Calculated properties

crystal & space group & theory & result \\
\hline
Fe₁₃Ir₃ & Amm2, no. 38 & r2SCAN & energy above hull 31 meV/atom; cohesive energy 5.23 eV/atom; states at Fermi level 0.41 per eV per atom; unenhanced Sommerfeld coefficient 15.5 mJ/(mol K²); density 10.88 g/cm³; formation energy with spin-orbit coupling -0.103 eV/atom \\
Ti4Nb4Al & Fmmm & r2SCAN & energy above hull 84 meV/atom; cohesive energy 5.39 eV/atom; states at Fermi level 1.00 per eV per atom; unenhanced Sommerfeld coefficient 21.24 mJ/(mol K²); density 6.19 g/cm³ \\
Au₂Ba₆Ni & Pnnm, no. 58 & r2SCAN & energy above hull 35 meV/atom; cohesive energy 2.99 eV/atom; states at Fermi level 0.63 per eV per atom; unenhanced Sommerfeld coefficient 13.32 mJ/(mol K²); density 5.01 g/cm³; formation energy with spin-orbit coupling -0.349 eV/atom \\
CrFe₃Nb₂ & P6₃/mmc, no. 194 & r2SCAN & energy above hull 46 meV/atom; cohesive energy 5.04 eV/atom; states at Fermi level 0.70 per eV per atom; unenhanced Sommerfeld coefficient 9.90 mJ/(mol K²); density 8.21 g/cm³ \\
AuCu₂Pt₃ & Fddd, no. 70 & r2SCAN & energy above hull 37 meV/atom; cohesive energy 4.81 eV/atom; states at Fermi level 0.43 per eV per atom; unenhanced Sommerfeld coefficient 6.12 mJ/(mol K²); density 17.29 g/cm³; formation energy with spin-orbit coupling -0.099 eV/atom \\
Zr4AuC2S & P-6m2 & r2SCAN & energy above hull 40 meV/atom; cohesive energy 6.70 eV/atom; states at Fermi level 0.46 per eV per atom; unenhanced Sommerfeld coefficient 8.72 mJ/(mol K²); density 7.87 g/cm³; formation energy with spin-orbit coupling -1.159 eV/atom \\
Ag₂GeMg & P4/mmm, no. 123 & r2SCAN & energy above hull 100 meV/atom; cohesive energy 2.86 eV/atom; states at Fermi level 0.29 per eV per atom; unenhanced Sommerfeld coefficient 2.68 mJ/(mol K²); density 7.40 g/cm³ \\
Ag₅Cl₁₂Mn & C2/m, no. 12 & r²SCAN+rVV10 & energy above hull 40 meV/atom; cohesive energy 2.69 eV/atom; states at Fermi level 0.19 per eV per atom; unenhanced Sommerfeld coefficient 7.9 mJ/(mol K²); density 4.07 g/cm³ \\
Ag₂Au₈Bi & C2/m, no. 12 & r2SCAN & energy above hull 73 meV/atom; cohesive energy 3.19 eV/atom; states at Fermi level 0.26 per eV per atom; unenhanced Sommerfeld coefficient 6.8 mJ/(mol K²); density 15.58 g/cm³; formation energy with spin-orbit coupling 0.046 eV/atom \\
Mg₂SnZn & P4/mmm, no. 123 & r2SCAN & energy above hull 132 meV/atom; cohesive energy 2.11 eV/atom; states at Fermi level 0.31 per eV per atom; unenhanced Sommerfeld coefficient 2.92 mJ/(mol K²); density 4.78 g/cm³; formation energy with spin-orbit coupling -0.076 eV/atom \\
AtS₄Ta & P1̄, no. 2 & r²SCAN+rVV10 & energy above hull 46 meV/atom; states at Fermi level 0.03 per eV per atom; unenhanced Sommerfeld coefficient 0.48 mJ/(mol K²); density 5.49 g/cm³; formation energy with spin-orbit coupling -0.584 eV/atom \\
Zr2Ni2Ge & C2/c & r2SCAN & energy above hull 89 meV/atom; cohesive energy 5.52 eV/atom; states at Fermi level 0.84 per eV per atom; unenhanced Sommerfeld coefficient 9.95 mJ/(mol K²); density 7.83 g/cm³ \\
VMn2Co & Fm-3m & r2SCAN & energy above hull 30 meV/atom; cohesive energy 4.16 eV/atom; states at Fermi level 0.71 per eV per atom; unenhanced Sommerfeld coefficient 6.72 mJ/(mol K²); density 7.31 g/cm³ \\
InNSc₄Sn & Cmcm, no. 63 & r2SCAN & energy above hull 40 meV/atom; cohesive energy 4.87 eV/atom; states at Fermi level 0.10 per eV per atom; unenhanced Sommerfeld coefficient 1.68 mJ/(mol K²); density 4.94 g/cm³; formation energy with spin-orbit coupling -1.075 eV/atom \\
Cu₅Pt & Cm, no. 8 & r2SCAN & energy above hull 44 meV/atom; cohesive energy 4.26 eV/atom; states at Fermi level 0.32 per eV per atom; unenhanced Sommerfeld coefficient 4.50 mJ/(mol K²); density 11.6 g/cm³; formation energy with spin-orbit coupling -0.062 eV/atom \\
Zr2Ti3Al & P-62c & r2SCAN & energy above hull 27 meV/atom; cohesive energy 5.01 eV/atom; states at Fermi level 1.02 per eV per atom; unenhanced Sommerfeld coefficient 14.34 mJ/(mol K²); density 5.13 g/cm³ \\
As₃Cr₃Rb₂ & Amm2, no. 38 & r2SCAN & energy above hull 10 meV/atom; cohesive energy 3.01 eV/atom; states at Fermi level 0.22 per eV per atom; unenhanced Sommerfeld coefficient 4.08 mJ/(mol K²); density 4.47 g/cm³ \\
Ge₃Mn₂PtSc₃ & Amm2, no. 38 & r2SCAN & energy above hull 0.0 meV/atom; cohesive energy 4.84 eV/atom; states at Fermi level 0.37 per eV per atom; unenhanced Sommerfeld coefficient 7.92 mJ/(mol K²); density 7.06 g/cm³; formation energy with spin-orbit coupling -0.847 eV/atom \\
Ge₃Ni₄SnY₂ & P4̄m2, no. 115 & r2SCAN & energy above hull 24 meV/atom; cohesive energy 4.82 eV/atom; states at Fermi level 0.55 per eV per atom; unenhanced Sommerfeld coefficient 13.1 mJ/(mol K²); density 7.52 g/cm³; formation energy with spin-orbit coupling -0.643 eV/atom \\
Ba₂InO₆Sn & Fm3̄m, no. 225 & r2SCAN & energy above hull 64 meV/atom; cohesive energy 4.92 eV/atom; states at Fermi level 0.59 per eV per atom; unenhanced Sommerfeld coefficient 14.0 mJ/(mol K²); density 6.80 g/cm³; formation energy with spin-orbit coupling -2.240 eV/atom \\
Ca₃In₂Mg₃ & P6̄2m, no. 189 & r2SCAN & energy above hull 99 meV/atom; cohesive energy 2.28 eV/atom; states at Fermi level 0.50 per eV per atom; unenhanced Sommerfeld coefficient 9.44 mJ/(mol K²); density 2.97 g/cm³ \\
Pd5Zn2Sb & Fmm2 & r2SCAN & energy above hull 107 meV/atom; cohesive energy 3.66 eV/atom; states at Fermi level 0.35 per eV per atom; unenhanced Sommerfeld coefficient 6.56 mJ/(mol K²); density 10.63 g/cm³; formation energy with spin-orbit coupling -0.403 eV/atom \\
LaPt₄Rh & Cmmm, no. 65 & r2SCAN & energy above hull 0.0 meV/atom; cohesive energy 6.11 eV/atom; states at Fermi level 0.53 per eV per atom; unenhanced Sommerfeld coefficient 7.56 mJ/(mol K²); density 15.39 g/cm³; formation energy with spin-orbit coupling -0.743 eV/atom \\
PuS₄Tl₂U & P2/m, no. 10 & r²SCAN+rVV10 & energy above hull 32 meV/atom; cohesive energy 4.77 eV/atom; states at Fermi level 0.32 per eV per atom; unenhanced Sommerfeld coefficient 6.16 mJ/(mol K²); density 7.85 g/cm³; formation energy with spin-orbit coupling -1.370 eV/atom \\